Computed values

r2SCAN+rVV10 run on Bi1 Sb4 Sc5 (Immm) finished: CIELAB lightness = 73, color coordinate a* = 1, yellowness (b*) = 0.00, CIELAB chroma C* = 1
MACE-MPA-0 (machine-learned potential) run on Co2 Sn1 Y1 (Fm-3m) finished: lowest Γ-point phonon frequency excluding acoustic modes (imaginary reported as negative) = 140.4 cm⁻¹
a dielectric-dependent hybrid + SOC run on interface of LaScO3 with Sr0.5Pb0.5Sn0.75Ge0.25O3 on PbHf0.25Sn0.75O3(001) finished: valence-band offset (first layer minus the second layer) = -0.463 eV, computed band gap E_g of the first layer = 6.138 eV, computed band gap E_g of the second layer = 2.765 eV
r2SCAN+D3(BJ) run on Br6 Sn1 Zr1 (C2/m), 2D sheet, 2 layers finished: energy of cleavage = 0.2 J m⁻²
PET-OMat-S (machine-learned potential) run on C5 W2 Zr3 (R-3m) finished: E_f = -0.5 eV per atom
r2SCAN run on Ba2 Mg1 Si3 Zn4 (P-4m2) finished: elastic stiffness C11 = 105 GPa, elastic stiffness C12 = 32.7 GPa, elastic stiffness C13 = 38.8 GPa, elastic stiffness C33 = 95.5 GPa, elastic stiffness C44 = 48.3 GPa, elastic stiffness C66 = 44.4 GPa
r2SCAN+U+rVV10 run on Mn1 Mo1 O6 Te1 (P21212) finished: elastic stiffness C44 = 17.7 GPa, elastic stiffness C55 = 23.8 GPa, elastic stiffness C66 = 48.1 GPa
SevenNet-l3i5 (machine-learned potential) run on B5N4As (I-4m2) (remark: doubtful: it relaxed to a cell whose proportions differ from the given one's by over 8%; without LO-TO splitting) finished: highest-frequency Γ mode without LO–TO splitting = 1030 cm⁻¹